Computed values

| compound | space group | theory | result |
|---|---|---|---|
| VTeS2 | P2/m | r2SCAN+rVV10 | average Bader volume of V 8.5 Å^3; average Bader volume of Te 35.0 Å^3; average Bader volume of S 22.9 Å^3 |
| HfTe6Cl6 | Pbcm | r2SCAN+rVV10 | average Bader volume of Hf 11.5 Å^3; average Bader volume of Te 33.5 Å^3; average Bader volume of Cl 30.1 Å^3 |
| Au4Sb2Te3 | C2/m | r2SCAN+rVV10 | average Bader volume of Au 22.9 Å^3; average Bader volume of Sb 22.8 Å^3; average Bader volume of Te 26.5 Å^3 |
| C4H8BF4N5 | P-1 | r2SCAN+rVV10 | average Bader volume of C 6.1 Å^3; average Bader volume of H 4.1 Å^3; average Bader volume of B 1.0 Å^3; average Bader volume of N 15.6 Å^3; average Bader volume of F 15.8 Å^3 |
| Ba2ZnSc(BO3)3 | P-1 | r2SCAN meta-GGA | average Bader volume of Ba 23.8 Å^3; average Bader volume of Zn 11.4 Å^3; average Bader volume of Sc 8.4 Å^3; average Bader volume of B 1.6 Å^3; average Bader volume of O 15.1 Å^3 |
| PtCu2 | C2/m | r2SCAN meta-GGA | average Bader volume of Pt 17.4 Å^3; average Bader volume of Cu 10.6 Å^3 |
| Bi2AsS | R-3m | r2SCAN+rVV10 | average Bader volume of Bi 25.7 Å^3; average Bader volume of As 26.1 Å^3; average Bader volume of S 25.6 Å^3 |
| BaHf4(PO4)6 | R-3 | r2SCAN meta-GGA | average Bader volume of Ba 25.9 Å^3; average Bader volume of Hf 9.9 Å^3; average Bader volume of P 2.7 Å^3; average Bader volume of O 16.7 Å^3 |
| Y8ZnGe3Te4 | R-3m | r2SCAN+rVV10 | average Bader volume of Y 16.9 Å^3; average Bader volume of Zn 33.0 Å^3; average Bader volume of Ge 35.8 Å^3; average Bader volume of Te 40.4 Å^3 |
| Mg2ZnF6 | P-3m1 | r2SCAN meta-GGA | average Bader volume of Mg 4.5 Å^3; average Bader volume of Zn 8.9 Å^3; average Bader volume of F 13.9 Å^3 |
| ordered SrIn1.5Ga2Al0.5 | P-4m2 | r2SCAN meta-GGA | average Bader volume of Sr 20.8 Å^3; average Bader volume of In 26.9 Å^3; average Bader volume of Ga 24.9 Å^3; average Bader volume of Al 18.9 Å^3 |
| Sc3Rh4 | R-3 | r2SCAN meta-GGA | average Bader volume of Sc 9.9 Å^3; average Bader volume of Rh 20.6 Å^3 |
| μ-Nb6Co7 | R-3m | r2SCAN meta-GGA | average Bader volume of Nb 15.0 Å^3; average Bader volume of Co 12.9 Å^3 |
| ordered SrPd2Sn1.5Ge0.5 | P-4m2 | r2SCAN meta-GGA | average Bader volume of Sr 19.4 Å^3; average Bader volume of Pd 23.6 Å^3; average Bader volume of Sn 23.7 Å^3; average Bader volume of Ge 21.3 Å^3 |
| Cu12Al3Si | P4/mmm | r2SCAN meta-GGA | average Bader volume of Cu 13.0 Å^3; average Bader volume of Al 7.2 Å^3; average Bader volume of Si 13.4 Å^3 |
| C13H14CoN2O8S2 | P-1 | r2SCAN+rVV10 | average Bader volume of N 13.1 Å^3; average Bader volume of H 4.9 Å^3; average Bader volume of Co 9.3 Å^3; average Bader volume of C 10.1 Å^3; average Bader volume of O 17.3 Å^3; average Bader volume of S 5.0 Å^3 |